Computed values

| Crystal | Symmetry | Functional | Remark | Result |
|---|---|---|---|---|
| Ba3Ni | No. 65 | r2SCAN meta-GGA | - | magnetic moment per formula unit 0.00 μB |
| RuCo3Si4 | R3 | DFT-LDA | - | total spin moment 0.32 μB per formula unit |
| InNaP2Se6 | No. 43 | r2SCAN meta-GGA | - | total spin moment 0.00 μB/formula unit |
| BeCCa | No. 62 | r2SCAN meta-GGA | - | magnetic moment 0.00 μB/formula unit |
| Y2RuGa3 | Cmcm | r2SCAN meta-GGA | - | total magnetic moment 0.00 μB per formula unit |
| Ca2CdPt2 | No. 71 | r2SCAN+rVV10 | - | total spin moment per formula unit 0.00 μB |
| Ti3Co3RuAl | C2221 | EV93 | another spin order may be lower | M_tot 1.98 μB per formula unit |
| Cu20Sb11Tb3 | No. 216 | r2SCAN meta-GGA | 4f moments left out | net magnetic moment 0.00 μB/formula unit |
| AlLiNiSi | No. 216 | r2SCAN meta-GGA | - | magnetic moment 0.00 μB per formula unit |
| CdI2O2Pb2 | No. 12 | r2SCAN+rVV10 | - | magnetic moment 0.00 μB per formula unit |
| Au2Gd6Pt | No. 189 | GGA-PBE | - | magnetic moment 46.05 μB per formula unit |
| Pb3U | No. 221 | r2SCAN meta-GGA | - | total magnetic moment per formula unit 0.00 μB |